rhombohedral Mg$_{4}$Ag$_{3}$Bi in R$\bar{3}$m / r2SCAN meta-GGA / interband contribution to ε$_{2}$ at 3 eV 8.2 / interband contribution to ε$_{2}$ at 5 eV 2.8
La5Ni2As in I4/mcm / r2SCAN meta-GGA / interband contribution to ε$_{2}$ at 0.5 eV 91 / interband contribution to ε$_{2}$ at 0.75 eV 68 / interband contribution to ε$_{2}$ at 1 eV 46 / interband contribution to ε$_{2}$ at 1.25 eV 31 / interband contribution to ε$_{2}$ at 1.5 eV 18 / interband contribution to ε$_{2}$ at 2 eV 17
Y4ScSe5 in I4/m / r2SCAN meta-GGA / interband contribution to ε$_{2}$ at 0.5 eV 12 / interband contribution to ε$_{2}$ at 0.75 eV 4.7 / interband contribution to ε$_{2}$ at 1 eV 3.2 / interband contribution to ε$_{2}$ at 1.25 eV 2.6 / interband contribution to ε$_{2}$ at 1.5 eV 2.4 / interband contribution to ε$_{2}$ at 2 eV 2.1
orthorhombic Y$_{4}$PTe$_{3}$ in Cmmm / r²SCAN+rVV10 / interband contribution to ε$_{2}$ at 0.5 eV 37 / interband contribution to ε$_{2}$ at 0.75 eV 12 / interband contribution to ε$_{2}$ at 1 eV 14 / interband contribution to ε$_{2}$ at 1.25 eV 14 / interband contribution to ε$_{2}$ at 1.5 eV 8.3 / interband contribution to ε$_{2}$ at 2 eV 4.6
hexagonal CaPdAs in P$\bar{6}$m2 / r2SCAN meta-GGA / interband contribution to ε$_{2}$ at 0.5 eV 0.17 / interband contribution to ε$_{2}$ at 0.75 eV 12 / interband contribution to ε$_{2}$ at 1 eV 19 / interband contribution to ε$_{2}$ at 1.25 eV 2.5 / interband contribution to ε$_{2}$ at 1.5 eV 0.46 / interband contribution to ε$_{2}$ at 2 eV 5.9
cubic HfRhIrSn in F$\bar{4}$3m / r2SCAN meta-GGA / interband contribution to ε$_{2}$ at 3 eV 18 / interband contribution to ε$_{2}$ at 5 eV 16
Sr8Ag in I4/mmm / r2SCAN meta-GGA / interband contribution to ε$_{2}$ at 3 eV 2.6 / interband contribution to ε$_{2}$ at 5 eV 1.8
hexagonal Zr$_{2}$Co$_{3}$Al in P6$_{3}$/mmc / r2SCAN meta-GGA / interband contribution to ε$_{2}$ at 3 eV 15 / interband contribution to ε$_{2}$ at 5 eV 8.3
Au2ZnAl in C2/m / r2SCAN meta-GGA / interband contribution to ε$_{2}$ at 0.5 eV 61 / interband contribution to ε$_{2}$ at 0.75 eV 36 / interband contribution to ε$_{2}$ at 1 eV 28 / interband contribution to ε$_{2}$ at 1.25 eV 29 / interband contribution to ε$_{2}$ at 1.5 eV 28 / interband contribution to ε$_{2}$ at 2 eV 27
tetragonal LaMg$_{2}$PtGa in I4mm / r2SCAN meta-GGA / interband contribution to ε$_{2}$ at 0.5 eV 73 / interband contribution to ε$_{2}$ at 0.75 eV 38 / interband contribution to ε$_{2}$ at 1 eV 24 / interband contribution to ε$_{2}$ at 1.25 eV 27 / interband contribution to ε$_{2}$ at 1.5 eV 22 / interband contribution to ε$_{2}$ at 2 eV 13
MgPt2Zn5 in Immm / r2SCAN meta-GGA / interband contribution to ε$_{2}$ at 0.5 eV 72 / interband contribution to ε$_{2}$ at 0.75 eV 61 / interband contribution to ε$_{2}$ at 1 eV 34 / interband contribution to ε$_{2}$ at 1.25 eV 27 / interband contribution to ε$_{2}$ at 1.5 eV 23 / interband contribution to ε$_{2}$ at 2 eV 14
orthorhombic Ba$_{5}$Pt$_{2}$In in Immm / r2SCAN meta-GGA / interband contribution to ε$_{2}$ at 0.5 eV 48 / interband contribution to ε$_{2}$ at 0.75 eV 32 / interband contribution to ε$_{2}$ at 1 eV 26 / interband contribution to ε$_{2}$ at 1.25 eV 21 / interband contribution to ε$_{2}$ at 1.5 eV 12 / interband contribution to ε$_{2}$ at 2 eV 6.6
orthorhombic MgAu$_{4}$Ga in Cmmm / r2SCAN meta-GGA / interband contribution to ε$_{2}$ at 3 eV 7.1 / interband contribution to ε$_{2}$ at 5 eV 4.6
MgCuGa5 in P4/mmm / r2SCAN meta-GGA / interband contribution to ε$_{2}$ at 3 eV 9.9 / interband contribution to ε$_{2}$ at 5 eV 3.2
monoclinic Ru$_{3}$Ir$_{7}$ in C2/m / r2SCAN meta-GGA / interband contribution to ε$_{2}$ at 0.5 eV 74 / interband contribution to ε$_{2}$ at 0.75 eV 57 / interband contribution to ε$_{2}$ at 1 eV 50 / interband contribution to ε$_{2}$ at 1.25 eV 43 / interband contribution to ε$_{2}$ at 1.5 eV 43 / interband contribution to ε$_{2}$ at 2 eV 40
La2RuPd3Ge4 in P-4m2 / r2SCAN meta-GGA / interband contribution to ε$_{2}$ at 3 eV 8.5 / interband contribution to ε$_{2}$ at 5 eV 8.3
trigonal LaPaPt$_{2}$Ge$_{2}$ in P$\bar{3}$m1 / r2SCAN meta-GGA / interband contribution to ε$_{2}$ at 3 eV 16 / interband contribution to ε$_{2}$ at 5 eV 9.2
cubic Ba$_{2}$ZnPtO$_{6}$ in Fm$\bar{3}$m / r2SCAN meta-GGA / interband contribution to ε$_{2}$ at 3 eV 0.88 / interband contribution to ε$_{2}$ at 5 eV 4.2
tetragonal Zr$_{4}$GeP in P4/mcc / r2SCAN meta-GGA / interband contribution to ε$_{2}$ at 3 eV 15 / interband contribution to ε$_{2}$ at 5 eV 11
trigonal LaInGe in P3m1 / r2SCAN meta-GGA / interband contribution to ε$_{2}$ at 3 eV 19 / interband contribution to ε$_{2}$ at 5 eV 8.1
PtSe4 in P21/c / r²SCAN+rVV10 / interband contribution to ε$_{2}$ at 3 eV 16 / interband contribution to ε$_{2}$ at 5 eV 5.9
RhPt2 in Cmcm / r2SCAN meta-GGA / interband contribution to ε$_{2}$ at 0.5 eV 128 / interband contribution to ε$_{2}$ at 0.75 eV 85 / interband contribution to ε$_{2}$ at 1 eV 59 / interband contribution to ε$_{2}$ at 1.25 eV 46 / interband contribution to ε$_{2}$ at 1.5 eV 37 / interband contribution to ε$_{2}$ at 2 eV 26
cubic Ta$_{15}$Ru in Pm$\bar{3}$m / r2SCAN meta-GGA / interband contribution to ε$_{2}$ at 3 eV 16 / interband contribution to ε$_{2}$ at 5 eV 13
CeFeSi-type GdTiGe / r2SCAN meta-GGA / interband contribution to ε$_{2}$ at 3 eV 12 / interband contribution to ε$_{2}$ at 5 eV 8.7